KSnP [R3m] | r2SCAN+rVV10 | hull distance: 8 meV atom⁻¹ | cohesive energy of the solid: 3.10 eV atom⁻¹ | D_calc: 3.59 g/cc | heat of formation with spin-orbit effects included: -0.456 eV atom⁻¹
ErCl3O12 [P6_3/m] | DFT (r2SCAN) | electron density-of-states effective mass: 2.1 mₑ | effective density of states in the conduction band at room temperature: 7.7e+19 cm⁻³ | gap to the next-higher conduction band: 0.00 eV | hole effective mass: 8.1 mₑ | density-of-states mass m_d* for holes: 9.5 mₑ | VB effective density of states at room temperature: 7.4e+20 cm⁻³
CdPbF6 [R-3] | DFT (r2SCAN) | hull distance: 0.0 meV atom⁻¹ | cohesive energy of the solid: 3.39 eV atom⁻¹ | D_calc: 5.76 g/cc | heat of formation with spin-orbit effects included: -2.205 eV atom⁻¹
Cu2AgMg (100) [I4/mmm], 5.8 Å film | hybrid DFT (HSE06) | calculated band gap: 0.00 eV
Ir5Sc2SiB2 [P4/mbm], free holes | HSE06+SOC | absolute Seebeck coefficient S(T = 600 K) at doping level N = 1e+18 cm⁻³: -31 μV/K | absolute Seebeck coefficient S(T = 600 K) at doping level N = 1e+19 cm⁻³: -31 μV/K | absolute Seebeck coefficient S(T = 600 K) at doping level N = 1e+20 cm⁻³: -31 μV/K | absolute Seebeck coefficient S(T = 600 K) at doping level N = 1e+21 cm⁻³: -38 μV/K
VTaO5 [P2_1/c], F_O, site 4e at 0.01 0.52 0.26 | r2SCAN with HSE06 band edges (remark: further charges may be stable) | N_unpaired (q = +1): 0.00 | N_unpaired (q = 0): 1
Th3P4-type Th3As4, (As_Th + Th_As) defect complex, charge: 0 | r2SCAN+rVV10 | E_f (close antisite pair): 10.50 eV
AlAg4Mg [Amm2] | DFT (r2SCAN) | modulus of rigidity (G): 25.7 GPa | elastic modulus: 70.6 GPa | Poisson's ratio (μ): 0.37 | D_calc: 7.85 g/cc | bulk modulus of elasticity: 93.7 GPa | Ranganathan–Ostoja-Starzewski anisotropy index: 6.0
InAlGa4PAs5 [Cm] | DFT (r2SCAN) | cell volume per atom: 23.2 Å^3/atom
C10H10Cl5FeN2 [Ama2] | r2SCAN+rVV10 | hull distance: 171 meV atom⁻¹ | cohesive energy of the solid: 4.67 eV atom⁻¹ | D_calc: 1.90 g/cc
Ga2Pd2La [I4/mmm] | DFT (r2SCAN) | elastic tensor component C11: 133 GPa | elastic tensor component C12: 69.2 GPa | elastic tensor component C13: 92.9 GPa | elastic tensor component C33: 120 GPa | elastic tensor component C44: 25.6 GPa | elastic tensor component C66: 16.0 GPa
NbLu2KO6 [R3] | OFR2 | cell volume per atom: 13.9 Å^3/atom
uranium dibismuthide (UBi2) [P4/nmm], (001) face, 8.8 Å film | DFT-PBEsol (remark: not the ground state) | mean nearest-neighbour (NN) spacing: 3.175 Å | slab thickness d between the centres of the outermost atoms: 6.380 Å | separation of the closest pair of atoms: 3.119 Å
Y2SiSe [I4_1/amd] | r2SCAN+rVV10 | bulk modulus B_0: 75 GPa
Ge3As2Te6 [R-3m] | hybrid DFT (HSE06) | calculated E_g (direct): 0.54 eV
GaMn2ZnO6 [P1] | r2SCAN+U | centroid of the phonon DOS: 373 1/cm | Debye temperature from the mean phonon frequency: 716 K | maximum phonon gap: 0 1/cm | ZPE: 69.4 meV atom⁻¹ | specific heat capacity at constant volume c_V (T = 298 K): 0.551 kJ/(kg K)
KPb2I5 [I4/mcm] | r2SCAN+rVV10 | upper limit of the phonon spectrum: 123 1/cm | highest zone-centre LO frequency: 121 1/cm | centroid of the phonon DOS: 64 1/cm | Debye temperature from the mean phonon frequency: 123 K | maximum phonon gap: 0 1/cm | ZPE: 11.9 meV atom⁻¹
Hf3O3N2 [Cm], Cl_O, site 2a at 0.81 0 0.32 | r2SCAN with HSE06 band edges | donor level (1+/0) above E_v: 3.54 eV | donor level (1+/0) below E_c: 0.89 eV | acceptor level (0/1-) above E_v: 3.75 eV | acceptor level (0/1-) below E_c: 0.67 eV
Mg11Y3 [Immm] | DFT (r2SCAN) | hyperbolic bandwidth: 0.00 eV | mean imaginary dielectric constant ε₂ due to interband transitions at wavelengths of 800 to 2500 nm: 38
MnMgGe2O6 [C2/c] | r2SCAN+U | elastic tensor component C11: 208 GPa | elastic tensor component C12: 83.2 GPa | elastic tensor component C13: 76.9 GPa | elastic tensor component C22: 172 GPa | elastic tensor component C23: 91.6 GPa | elastic tensor component C33: 244 GPa
Na2SiO2(OH)2·5H2O [P21] | r2SCAN+rVV10 | number of 1s electrons per hydrogen atom in filled states: 0.4 | occupied H 1s band center relative to the valence band maximum: -6.23 eV | number of 3p electrons per silicon atom in filled states: 0.9 | occupied Si 3p band center relative to the valence band maximum: -3.84 eV | number of 2p electrons per oxygen atom in filled states: 5.1 | occupied O 2p band center relative to the valence band maximum: -2.75 eV
Fe4Ni5 [Immm] | DFT (r2SCAN) | N(E_F): 0.68 per eV per atom
MnTbSb2 [P4/nmm], +2.4% biaxial strain in the (001) plane | DFT-PBEsol | lattice parameter a: 4.349 Å | cell length c: 9.686 Å | D_calc: 8.291 g/cc | mean nearest-neighbour (NN) spacing: 2.908 Å | minimum first-shell coordination distance d_min of Mn: 2.673 Å | longest Mn bond length in the first coordination shell: 3.299 Å
GaRhHf [P-62m] | DFT (r2SCAN) | number of 5d electrons per hafnium atom in filled states: 2.9 | band center ε_5d − E_F of occupied Hf states: -2.67 eV | number of 4d electrons per rhodium atom in filled states: 8.3 | band center ε_4d − E_F of occupied Rh states: -3.01 eV | number of 4s electrons per gallium atom in filled states: 1.1 | band center ε_4s − E_F of occupied Ga states: -7.03 eV